Q: What does DFT (PBEsol) give for ClIO<sub>4</sub>Sb<sub>2</sub>Sn<sub>2</sub> (Amm2) (remark: doubtful: it relaxed to a cell whose proportions differ from the given one's by over 8%)?
A: The cell volume V is 383.1 Å³ and the number of atoms in the cell is 20.

Q: What does r2SCAN+rVV10 give for MgZnZr2Rh2 (Imma)?
A: The volume of the unit cell is 404.8 Å³ and the number of atoms in the cell is 24.

Task: estimate the DFT (PBEsol) result for HgPb<sub>2</sub>SSe<sub>2</sub> (I4mm).
Answer: cell volume 308.7 Å³ and number of atoms in the cell 12

Q: What does DFT (PBEsol) give for Al<sub>2</sub>LaNiRh (P4/nmm)?
A: The cell volume V is 177.4 Å³, the number of atoms in the cell is 10 and the volume per atom is 17.74 Å³.

Q: What does DFT (r2SCAN) give for MgNi<sub>4</sub>P<sub>2</sub> (P4<sub>2</sub>/mnm)?
A: The unit cell volume (Z = 2) is 168.4 Å³.

Task: estimate the r2SCAN+rVV10 result for BeCl<sub>6</sub>SbTl (P3).
Answer: unit cell volume 244.7 Å³ and number of atoms in the cell 9

Task: estimate the r2SCAN+rVV10 result for OSb<sub>2</sub>Y<sub>2</sub> (C2/m).
Answer: unit cell volume 490.0 Å³ and number of formula units Z 4

Q: What does DFT (r2SCAN) give for Mn3V3O8 (P-1)?
A: The cell volume (Z = 1) is 152.7 Å³.

Task: estimate the DFT (r2SCAN) result for Li<sub>6</sub>MgTe<sub>4</sub> (P6<sub>3</sub>mc).
Answer: cell volume V (22 atoms) 546.0 Å³

Task: estimate the r2SCAN+rVV10 result for BiCoSi<sub>2</sub> (P-1).
Answer: volume of the conventional unit cell 1313 Å³ and number of atoms in the cell 72

Task: estimate the SevenNet-l3i5 (machine-learned potential) result for Al<sub>2</sub>CuMo (P4/mmm).
Answer: volume of the unit cell (Z = 1) 57.28 Å³

Q: What does LAK give for InMgPdTi (P4mm)?
A: The conventional cell volume is 75.93 Å³ and the number of formula units Z is 1.